α-quartz SiO2 (space group P3221) by r²SCAN -> volume of the unit cell (Z = 3) 113.8 Å³
tetragonal Mn2Sb (space group P4/nmm) by PBEsol -> volume of the conventional unit cell 92.16 Å³, number of atoms in the cell 6
Ni2SiO4 spinel by r2SCAN+U+rVV10 -> volume of the conventional unit cell (56 atoms) 519.1 Å³
BiSr2F2 (space group I4/mmm, tetragonal) by r2SCAN+SOC -> unit cell volume (10 atoms) 237.8 Å³
TaMn3Na4S8 (space group R-3m, rhombohedral) by r²SCAN -> cell volume V (hexagonal axes) 919.2 Å³, number of formula units Z 3, volume per atom 19.15 Å³
BeK2GeCl6 (space group R3, rhombohedral) by AM05 -> unit-cell volume (hexagonal axes, Z = 3) 1002 Å³
LiBTeO5 (space group P-1, triclinic) by r²SCAN -> unit cell volume 155.7 Å³, number of formula units Z 2
Ni6Si2B (space group P-62m) by PBEsol -> unit cell volume 89.64 Å³, number of formula units Z 1, volume per atom 9.960 Å³
Cs4Ta2S11 (space group Pca21) by r2SCAN+rVV10 -> unit cell volume 2019 Å³, number of formula units Z 4
Cs6Pd3C4 (space group R-3) by r²SCAN -> volume of the unit cell (hexagonal axes) 1146 Å³, number of atoms in the cell 39
In4Ag4Te3Se5 (space group P1, triclinic) by r²SCAN -> volume of the conventional unit cell 483.9 Å³, number of atoms in the cell 16, volume per atom 30.25 Å³
Cs4NaLiSb2Cl12 (space group I4/mmm) by PET-OMat-S+D3(BJ) (machine-learned potential) -> unit cell volume 1218 Å³, number of atoms in the cell 40
Cu2CdGeSeS3 (space group P1) by PBEsol -> unit cell volume 161.4 Å³, number of atoms in the cell 8
GdNaCs2I6 (space group Fm-3m, cubic) by r2SCAN+rVV10 -> unit-cell volume 1794 Å³, number of atoms in the cell 40
Ru15ZrY16O48 (space group P-1, triclinic) by r²SCAN -> unit cell volume 923.2 Å³, number of formula units Z 1
MnPb2BaSe4 (space group Cmcm, orthorhombic) by r2SCAN+rVV10 -> conventional cell volume (32 atoms) 939.2 Å³
HfSnSe2Te2 (space group C2/m) by PBEsol -> volume of the unit cell 335.5 Å³, number of atoms in the cell 12
Rb2Zn3P4O14 (space group P2_1, monoclinic) by r²SCAN -> unit cell volume (Z = 2) 689.5 Å³, volume per atom 14.99 Å³
Al2Ni3Ge (space group Cmcm, orthorhombic) by r²SCAN -> unit-cell volume (Z = 4) 283.7 Å³
InGdN2 (space group R-3m, rhombohedral) by PET-OMat-S (machine-learned potential) -> volume of the unit cell (hexagonal axes, 12 atoms) 171.1 Å³, volume per atom 14.26 Å³
Hf2TiGeO8 (space group C222) by SevenNet-l3i5+D3(BJ) (machine-learned potential) -> volume of the unit cell (Z = 2) 301.2 Å³
InGaAl2S6 (space group Pm) by PET-OMat-S (machine-learned potential) -> conventional cell volume 242.9 Å³, number of atoms in the cell 10
Si5C3Ge2 (space group P3m1, trigonal) by WC -> unit-cell volume 137.7 Å³, number of atoms in the cell 10
NbTa2SiB (space group Cmmm, orthorhombic) by PBE -> unit cell volume 286.8 Å³, number of atoms in the cell 20, volume per atom 14.34 Å³